Na2Bi2S3Te (space group Cm) was studied in PET-OMat-S (machine-learned potential), where its cell volume V equals 428.3 Å³, its number of formula units Z equals 2 and its volume per atom equals 26.77 Å³. Within DFT-HSE06, tetragonal GeTaO4F (space group P4/n) is found to have a cell volume V of 194.0 Å³ and a number of atoms in the cell of 14. Co2Cu3 (space group R-3m) was studied in rVV10, where its volume of the unit cell (hexagonal axes, 15 atoms) equals 175.2 Å³. Within SevenNet-l3i5 (machine-learned potential), tetragonal PdIr2Si3 (space group P4mm) (remark: doubtful: it relaxed to a cell whose proportions differ from the given one's by over 8%) is found to have a cell volume V of 171.8 Å³ and a number of formula units Z of 2. orthorhombic Ni7Cu4Si (space group Pmmm) was studied in DFT-r2SCAN, where its volume of the unit cell equals 128.8 Å³ and its number of atoms in the cell equals 12. NiAu2Ga6 (space group P-3m1) was studied in DFT-r2SCAN, where its cell volume V equals 157.1 Å³ and its number of atoms in the cell equals 9. Within r²SCAN+rVV10, monoclinic Tl2AgUSe4 (space group P2/m) is found to have a volume of the conventional unit cell of 215.8 Å³ and a number of atoms in the cell of 8. Within DFT-PBEsol, tetragonal W19MoSi4 (space group P4/mmm) is found to have a volume of the unit cell of 362.2 Å³ and a number of formula units Z of 1. rhombohedral Ga5As4Sb (space group R3m) was studied in DFT (LDA), where its cell volume V (hexagonal axes) equals 696.5 Å³, its number of formula units Z equals 3 and its volume per atom equals 23.22 Å³. Ba2ZrTiO6 (space group P4/mmm) was studied in DFT-PBEsol, where its volume of the conventional unit cell equals 136.6 Å³ and its number of formula units Z equals 1. monoclinic ZnAsP (space group C2) was studied in DFT-HSE06, where its conventional cell volume equals 241.8 Å³ and its number of formula units Z equals 4. Within DFT-PBE, tetragonal NdNi2Sb2 (space group P4/nmm) is found to have a unit-cell volume of 200.4 Å³ and a number of formula units Z of 2. Within MACE-MPA-0 (machine-learned potential), K3NaMoWO8 (space group P3m1) is found to have a cell volume of 260.3 Å³ and a number of atoms in the cell of 14. orthorhombic tridymite (SiO2) (space group C2221) was studied in DFT-PBE, where its cell volume V (24 atoms) equals 355.4 Å³. Within DFT-PBEsol, Co3Al (space group I4/mmm) is found to have a volume of the conventional unit cell (Z = 2) of 87.81 Å³. orthorhombic Au3GaSi (space group Cmcm) was studied in DFT-r2SCAN, where its volume of the conventional unit cell equals 492.6 Å³, its number of atoms in the cell equals 20 and its volume per atom equals 24.63 Å³.